At the r²SCAN level, Sc3FeGa3Sn2 (No. 189) shows an energy above hull of 82 meV/atom, a cohesive energy of 4.01 eV/atom, a states at Fermi level of 0.14 per eV per atom, an unenhanced Sommerfeld coefficient of 2.88 mJ/(mol K²), a density of 6.11 g/cm³ and a formation energy with spin-orbit coupling of -0.477 eV/atom. According to r²SCAN, trinickel silicide (Ni3Si) (No. 59) has an energy above hull of 34 meV/atom, a cohesive energy of 5.06 eV/atom, a states at Fermi level of 0.52 per eV per atom, an unenhanced Sommerfeld coefficient of 4.88 mJ/(mol K²) and a density of 8.13 g/cm³. In experiments on Ni3Si (cubic, Pm-3m), the density is 7.9 g/cm³. According to r²SCAN, Ti5NbRu6 (No. 71) has an energy above hull of 3 meV/atom, a cohesive energy of 6.38 eV/atom, a states at Fermi level of 0.26 per eV per atom, an unenhanced Sommerfeld coefficient of 7.4 mJ/(mol K²) and a density of 8.88 g/cm³. According to r²SCAN, Ra2AcIrO6 (No. 148) has an energy above hull of 0.0 meV/atom, a cohesive energy of 5.49 eV/atom, a states at Fermi level of 0.27 per eV per atom, an unenhanced Sommerfeld coefficient of 6.3 mJ/(mol K²), a density of 9.52 g/cm³ and a formation energy with spin-orbit coupling of -2.443 eV/atom. At the r²SCAN level, Hf4Al11Si (No. 47) shows an energy above hull of 24 meV/atom, a cohesive energy of 4.77 eV/atom, a states at Fermi level of 0.31 per eV per atom, an unenhanced Sommerfeld coefficient of 11.7 mJ/(mol K²), a density of 6.47 g/cm³ and a formation energy with spin-orbit coupling of -0.413 eV/atom. According to r²SCAN, BaPtSn2 (No. 63) has an energy above hull of 0.0 meV/atom, a cohesive energy of 4.38 eV/atom, a states at Fermi level of 0.37 per eV per atom, an unenhanced Sommerfeld coefficient of 3.48 mJ/(mol K²), a density of 8.58 g/cm³ and a formation energy with spin-orbit coupling of -0.805 eV/atom. According to r²SCAN, YFe5 (F-43m) has an energy above hull of 107 meV/atom, a cohesive energy of 4.48 eV/atom, a states at Fermi level of 1.13 per eV per atom, an unenhanced Sommerfeld coefficient of 16.02 mJ/(mol K²) and a density of 7.06 g/cm³. At the r²SCAN level, Y2NiAg (No. 123) shows an energy above hull of 34 meV/atom, a cohesive energy of 4.25 eV/atom, a states at Fermi level of 0.77 per eV per atom, an unenhanced Sommerfeld coefficient of 7.28 mJ/(mol K²) and a density of 6.67 g/cm³. According to r²SCAN, SrYAu2Ga4 (No. 38) has an energy above hull of 74 meV/atom, a cohesive energy of 3.66 eV/atom, a states at Fermi level of 0.22 per eV per atom, an unenhanced Sommerfeld coefficient of 4.16 mJ/(mol K²), a density of 8.80 g/cm³ and a formation energy with spin-orbit coupling of -0.658 eV/atom. At the r²SCAN level, Y3ZnGa2 (No. 123) shows an energy above hull of 64 meV/atom, a cohesive energy of 3.83 eV/atom, a states at Fermi level of 0.48 per eV per atom, an unenhanced Sommerfeld coefficient of 6.84 mJ/(mol K²) and a density of 5.76 g/cm³. According to r²SCAN, WFeB2 (No. 62) has an energy above hull of 95 meV/atom, a cohesive energy of 6.50 eV/atom, a states at Fermi level of 0.38 per eV per atom, an unenhanced Sommerfeld coefficient of 3.60 mJ/(mol K²), a density of 11.74 g/cm³ and a formation energy with spin-orbit coupling of -0.229 eV/atom. At the r2SCAN+rVV10 level, ordered Sn0.25Ge0.75Te (No. 47) shows an energy above hull of 53 meV/atom, a cohesive energy of 3.28 eV/atom, a states at Fermi level of 0.012 per eV per atom, an unenhanced Sommerfeld coefficient of 0.06 mJ/(mol K²), a density of 6.37 g/cm³ and a formation energy with spin-orbit coupling of -0.061 eV/atom. According to r2SCAN+rVV10, RbPu2Br5 (No. 140) has an energy above hull of 0.0 meV/atom, a cohesive energy of 3.86 eV/atom, a states at Fermi level of 0.84 per eV per atom, an unenhanced Sommerfeld coefficient of 15.76 mJ/(mol K²), a density of 6.65 g/cm³ and a formation energy with spin-orbit coupling of -1.839 eV/atom. At the r²SCAN level, Y6Ru5Rh (No. 71) shows an energy above hull of 18 meV/atom, a cohesive energy of 5.54 eV/atom, a states at Fermi level of 0.52 per eV per atom, an unenhanced Sommerfeld coefficient of 14.5 mJ/(mol K²) and a density of 8.08 g/cm³. At the r²SCAN level, Ca2Pd3Bi (No. 166) shows an energy above hull of 85 meV/atom, a cohesive energy of 3.81 eV/atom, a states at Fermi level of 0.38 per eV per atom, an unenhanced Sommerfeld coefficient of 5.28 mJ/(mol K²), a density of 7.97 g/cm³ and a formation energy with spin-orbit coupling of -0.656 eV/atom. According to r2SCAN+rVV10, BaCuSn2Se4 (No. 63) has an energy above hull of 49 meV/atom, a cohesive energy of 3.89 eV/atom, a states at Fermi level of 0.30 per eV per atom, an unenhanced Sommerfeld coefficient of 5.68 mJ/(mol K²), a density of 5.98 g/cm³ and a formation energy with spin-orbit coupling of -0.870 eV/atom.